First-principles data

Crystal; Space group; Method; Remark; Result
CuNiRhO4; Imma, #74; r2SCAN+U; -; "cell volume V (28 atoms) 296.2 Å³; volume per atom 10.58 Å³"
cerussite (PbCO3); Pnma; HSEsol; -; "unit cell volume 263.6 Å³; number of formula units Z 4"
LuLi2GaS4; I-4, #82; DFT-PBEsol; -; "unit cell volume 349.0 Å³; number of atoms in the cell 16"
Ba2SmInSe5; Cmc21, #36; r2SCAN+rVV10; -; "volume of the conventional unit cell 1084 Å³; number of formula units Z 4"
anti-CdI2-type dititanium monoxide; P-3m1, #164; PET-OMat-S (machine-learned potential); -; unit cell volume (Z = 1) 36.94 Å³
W2MoS6; Cm, #8; PET-OMat-S+D3(BJ) (machine-learned potential); -; "volume of the unit cell 316.7 Å³; number of formula units Z 2"
PbTaSe2; P-6m2; DFT-r2SCAN; -; "volume of the unit cell 98.04 Å³; number of atoms in the cell 4; volume per atom 24.51 Å³"
CoGe (cobalt monogermanide); Pnma, #62; DFT-r2SCAN; -; volume of the unit cell (Z = 4) 102.5 Å³
CuPAsN; C2; DFT-r2SCAN; -; "volume of the conventional unit cell 233.4 Å³; number of formula units Z 4"
Ba2CrGaO5; Imma, #74; PBE+U; -; "unit-cell volume 535.7 Å³; number of atoms in the cell 36"
UPS; P4/nmm, #129; r2SCAN+rVV10; -; "unit cell volume 118.3 Å³; number of atoms in the cell 6"
Co2Ni2GeSi; P4/mmm, #123; MACE-MPA-0 (machine-learned potential); -; "volume of the conventional unit cell 155.4 Å³; number of atoms in the cell 12"
LuTaO4 (lutetium orthotantalate); P-4m2, #115; WC; -; "unit cell volume (Z = 1) 66.34 Å³; volume per atom 11.06 Å³"
ScZrGe4; Amm2, #38; DFT-r2SCAN; -; "volume of the unit cell 219.7 Å³; number of formula units Z 2"
Rb2Sb2TeSe3; P1, #1; DFT-HSE06; -; "cell volume V (8 atoms) 318.1 Å³; volume per atom 39.76 Å³"
Co3Cu5; R-3m, #166; MEAM (force field); -; "volume of the unit cell (hexagonal axes) 279.4 Å³; number of atoms in the cell 24"
SrAuP; P63/mmc, #194; DFT-HSE06; -; "volume of the unit cell 138.8 Å³; number of atoms in the cell 6"
BiTaS4; P2/m, #10; rVV10; -; "unit cell volume 143.9 Å³; number of atoms in the cell 6"
CuSnSb2; I-42d, #122; PET-OMAD-S (machine-learned potential); -; "cell volume V 463.2 Å³; number of atoms in the cell 16"
Ba2FeTaO6 (barium iron tantalate); P4/mmm, #123; mBEEF; not the ground state; unit-cell volume (Z = 1) 135.6 Å³
Li6TlSn8Br24; C2, #5; HSEsol; -; unit cell volume (Z = 4) 4883 Å³
SrAg2PbGe; C2; DFT-HSE06; -; "unit-cell volume (Z = 2) 246.8 Å³; volume per atom 24.68 Å³"
Cs2ReF6 (cesium hexafluororhenate(IV)); P-3m1, #164; CHGNet 0.3.0 (machine-learned potential); -; "volume of the unit cell (Z = 1) 182.5 Å³; volume per atom 20.28 Å³"
SiGe7; Pmm2, #25; PET-MAD-S 1.6 (machine-learned potential); -; "cell volume V 180.3 Å³; number of atoms in the cell 8"
MoRh; P-6m2, #187; DFT-PBE; -; "unit cell volume 29.81 Å³; number of atoms in the cell 2"
LaCuPO; P4/nmm, #129; DFT-r2SCAN; -; "unit cell volume 136.6 Å³; number of atoms in the cell 8"
Pt2GeSi; Pmn21, #31; PET-OMat-S (machine-learned potential); -; "cell volume V 128.5 Å³; number of formula units Z 2"
Ca2Si; Fm-3m; DFT-PBEsol; -; "unit cell volume 358.1 Å³; number of formula units Z 4; volume per atom 29.84 Å³"
MgAg2ZnIn; P3m1, #156; DFT-r2SCAN; -; unit cell volume (5 atoms) 98.05 Å³
NaCl-type indium(II) selenide; -; DFT-r2SCAN; -; "volume of the conventional unit cell 201.5 Å³; number of formula units Z 4"
K2Na2OICl; I4mm; DFT-r2SCAN; -; "unit cell volume 399.5 Å³; number of formula units Z 2"
RuP4 (ruthenium tetraphosphide); C2221, #20; DFT-r2SCAN; -; "conventional cell volume 310.6 Å³; number of atoms in the cell 20; volume per atom 15.53 Å³"